DFT results

Calculations on enargite-type Cu3PS4 ((001) biaxial strain, ε∥ = +1.6%, ε⊥ = 0) with B3PW91 yield a computed band gap of 2.56 eV.
Calculations on RbBaN3H6 (C2/c, no. 15) with DFT-r2SCAN yield a nearest neighbours (N–H) of 1.02 Å, a nearest neighbours (Ba–N) of 2.79 Å and a nearest neighbours (Rb–N) of 3.03 Å.
Calculations on N_O in YBS3O12 (C2/c, no. 15) (8f site at (0.03, 0.25, 0.88), most favorable growth conditions for the defect) with r²SCAN with HSE06 band edges yield a formation energy with Fermi level at valence band top (charge +3) of 2.32 eV, a formation energy with Fermi level at valence band top (charge +2) of 1.60 eV, a formation energy with Fermi level at valence band top (charge +1) of 2.26 eV, a formation energy with Fermi level at valence band top (charge 0) of 3.59 eV and a formation energy with Fermi level at valence band top (charge -1) of 6.51 eV.
Calculations on B19 IrMo (biaxially strained by +2% in the (001) plane) with DFT-PBEsol (remark: doubtful: differences from other cells or methods may come from unequal k-meshes, smearings or other settings; without LO-TO splitting) yield a highest zone-center phonon of 224 cm-1.
Calculations on AlIn3ScN5 (Imm2, no. 44) with DFT (LDA) yield an electron effective mass of 0.14 m_e.
With HISS, we obtain for ZnGeO3 (R32, no. 155) (fixed ZnSnO3 cell) a computed band gap of 3.60 eV.
Calculations on PdLa2Si3 (Pmm2, no. 25) with optB88-vdW yield a computed band gap of 0.00 eV.
Calculations on ThAgCsS3 (Cmcm, no. 63) with r²SCAN+rVV10 shifted to the HSE06 gap yield a refractive index at long wavelengths of 2.29, an electronic permittivity of 5.24, a refractive index at 589 nm of 2.41, a birefringence at long wavelengths of 0.168, a birefringence at 589 nm of 0.209 and a Abbe number of 14.